Pb2CdO2Br2 in C2/m; r²SCAN+rVV10; cell volume (Z = 2): 319.9 Å³
Re3Se4Cl in P-1; r²SCAN+rVV10; cell volume: 356.0 Å³; number of atoms in the cell: 16; volume per atom: 22.25 Å³
NaCoGe2O6 in Cm; r2SCAN; cell volume (Z = 2): 237.0 Å³
TaW2Cu intermetallic in Fm-3m; PBEsol; cell volume (Z = 4): 244.0 Å³
C23H14Br2O in P-1; r²SCAN+rVV10; cell volume (80 atoms): 873.6 Å³; volume per atom: 10.92 Å³
bismuth tantalum oxide (BiTaO4) in Pbcn; r2SCAN; cell volume: 341.3 Å³; number of atoms in the cell: 24
Ca2SiO4 in C2; r2SCAN; cell volume: 363.7 Å³; number of atoms in the cell: 28
cobalt phosphide (Co3P) in P4/nmm; PBEsol; cell volume: 348.5 Å³; number of formula units Z: 8
Hf5AlPb2 in I4/mcm; r²SCAN+rVV10; cell volume (32 atoms): 680.6 Å³
ZrPd2Cu in I4/mmm; r2SCAN; cell volume (Z = 2): 123.9 Å³; volume per atom: 15.49 Å³
MoP in P-6m2; PET-OMAD-S (machine-learned potential); cell volume (2 atoms): 28.14 Å³
tin zinc oxide (SnZnO2) in P3m1; SevenNet-l3i5 (machine-learned potential); cell volume: 130.0 Å³; number of formula units Z: 2; volume per atom: 16.25 Å³
Li5NBr2 in Immm; r2SCAN; cell volume: 274.6 Å³; number of atoms in the cell: 16; volume per atom: 17.16 Å³
CsCl-type CoAl; LDA; cell volume (2 atoms): 21.78 Å³
AgCuIn4 intermetallic in P4/mmm; SevenNet-l3i5 (machine-learned potential); cell volume: 142.6 Å³; number of atoms in the cell: 6; volume per atom: 23.77 Å³
scandium aluminum nitride (ScAlN2) in Pmc21; r2SCAN (remark: doubtful: it relaxed to a cell whose proportions differ from the given one's by over 8%); cell volume (8 atoms): 97.40 Å³; volume per atom: 12.18 Å³